Simulation summary

Task: estimate the PBE result for V6O13 (C2/m).
Answer: heat of formation -2.35 eV atom⁻¹
Experimentally, it has a formation enthalpy of -1062 kcal/mol, or -2.424 eV/atom (298 K).

Q: What does HSE06 give for rhombohedral Zn2In2O5 (R3m)?
A: The heat of formation is -1.51 eV atom⁻¹.

Task: estimate the PBEsol result for rhombohedral Zn2ScIn3O8 (R-3m).
Answer: heat of formation -1.90 eV atom⁻¹

Task: estimate the SCAN result for tetragonal La2ScAu (P4mm) (remark: doubtful: it relaxed to a cell whose proportions differ from the given one's by over 8%).
Answer: heat of formation -0.51 eV atom⁻¹